Computed values

Sr₂CuInO₃S (P4/nmm, no. 129) was studied in SevenNet-0 (machine-learned potential), where its unit-cell volume (Z = 2) equals 267.9 Å³.
Within SCAN, chalcopyrite CuInS₂ (I-42d, no. 122) is found to have a unit-cell volume (Z = 4) of 337.0 Å³.
EuAl₂CmO₆ (Imm2, no. 44) was studied in r²SCAN, where its unit-cell volume (20 atoms) equals 209.4 Å³.
In₃GaTe₃Se (Cm, no. 8) was studied in r²SCAN, where its unit-cell volume equals 447.8 Å³ and its number of formula units Z equals 2.
V₃Cr (P4/mmm, no. 123) was studied in optPBE-vdW, where its unit-cell volume (Z = 1) equals 51.63 Å³.
CsCoO2 (Cmce) was studied in r²SCAN, where its unit-cell volume equals 606.1 Å³ and its number of formula units Z equals 8.
Sb₃AlN₃As (Pm, no. 6) was studied in PET-MAD-S 1.6 (machine-learned potential), where its unit-cell volume (Z = 1) equals 154.6 Å³.
Within r²SCAN+U+rVV10, BiCoMn₂O₆ (P-3m1, no. 164) is found to have a unit-cell volume of 118.5 Å³ and a number of atoms in the cell of 10.
Ag10CuAu3 (Pm) was studied in PBEsol, where its unit-cell volume (14 atoms) equals 229.0 Å³.
Sr₂MnZnO₂Te₂ (Cm, no. 8) was studied in HSE06, where its unit-cell volume (16 atoms) equals 384.6 Å³.
VAuAl (P6₃/mmc, no. 194) was studied in HSE06 (remark: not the ground state), where its unit-cell volume (Z = 2) equals 96.21 Å³.
SrRh₂SiAs (I4mm, no. 107) was studied in PBEsol, where its unit-cell volume (10 atoms) equals 178.6 Å³.